DFT results

crystal & symmetry & functional & largest shear thickness coupling k2 [%] & largest clamped film e31f [C/m²] & largest harvesting figure [GPa] \\
\hline
GeSi7O16 & P3121 & DFT-r2SCAN & 2.4 & 0.22 & 1.2 \\
BaBe(PO4)F & Cc, No. 9 & DFT-r2SCAN & 1.3 & 0.25 & 0.68 \\
Ag2Al2TeS3 & C2 & DFT-r2SCAN & 4.4 & 0.38 & 1.9 \\
Hg2SnSe4 & I-4, No. 82 & r2SCAN+rVV10 and r2SCAN & 5.2 & 0.43 & 1.1 \\
CaTa4O11 & P6322, No. 182 & DFT-r2SCAN & 0.1 & 0.27 & 0.3 \\
Cs3SbO3 & P213, No. 198 & r2SCAN+rVV10 and r2SCAN & 0.3 & 0.05 & 0.03 \\
enargite-type copper thiophosphate & - & DFT-r2SCAN & 0.4 & 0.18 & 0.3 \\
Na2MnGeO4 & Pc, No. 7 & r2SCAN+U and HSE06 & 22.5 & 0.99 & 15.3 \\
Mg2SeS & I-42d, No. 122 & DFT-r2SCAN & 4.0 & 0.27 & 1.2 \\
Gd2Be2GeO7 & P-421m & r2SCAN and HSE06 & 0.6 & 0.26 & 0.62 \\
ZnBeSe2 & Pna21, No. 33 & DFT-r2SCAN & 0.0 & 0.05 & 0 \\
La3Gd5O12 & I212121, No. 24 & r2SCAN and HSE06 & 0.0 & 0.02 & 0 \\
LiTiP2O7 & P21 & r2SCAN+U and HSE06 & 1.1 & 0.34 & 2.0 \\
RuSi4P4 & P1 & DFT-r2SCAN & 0.2 & 0.22 & 0.3 \\
Ag2MgGeS4 & Pmn21 & DFT-r2SCAN & 4.7 & 0.40 & 2.2 \\
rubidium germanium iodide & P212121, No. 19 & r2SCAN+rVV10 and r2SCAN & 0.1 & 0.11 & 0.03 \\
In3AlAs4 & P-43m, No. 215 & r2SCAN+rVV10 and r2SCAN & 0.0 & 0.05 & 0 \\
Zn2Sn2SbP3 & C2 & r2SCAN+rVV10 and r2SCAN & 0.0 & 0.08 & 0 \\
platinum disulfide & P63mc, No. 186 & r2SCAN+rVV10 and r2SCAN & 1.1 & 0.08 & 0.07 \\
SnV3O8 & Cm & r2SCAN+U and HSE06 & 9.5 & 1.91 & 10.3 \\
3R-zirconium dichloride & - & r2SCAN+rVV10 and r2SCAN & 0.0 & 0.05 & 0.02 \\
aluminum niobate & Pnc2, No. 30 & DFT-r2SCAN & 13.4 & 1.96 & 18.9 \\
MgBeSi2P4 & I-4, No. 82 & DFT-r2SCAN & 0.1 & 0.06 & 0 \\
Cr4SiSe8 & F-43m, No. 216 & r2SCAN and PBEsol+U & 0.3 & 0.13 & 0.12 \\
CuBSe2 & Pna21, No. 33 & DFT-r2SCAN & 0.2 & 0.15 & 0.26 \\
MgGaON & Pca21, No. 29 & DFT-r2SCAN & 8.3 & 0.97 & 12.1 \\
CoGaAlO4 & P41, No. 76 & r2SCAN+U and HSE06 & 0.0 & 0.03 & 0.01 \\
Rb2TeSe2 & Cmc21, No. 36 & r2SCAN+rVV10 and r2SCAN & 11.5 & 0.34 & 1.1 \\
melilite-type Ho2Be2SiO7 & - & DFT-r2SCAN & 3.4 & 0.63 & 4.1 \\
BaAg2SnTeS3 & P1, No. 1 & r2SCAN+rVV10 and r2SCAN & 13.1 & 0.99 & 5.7 \\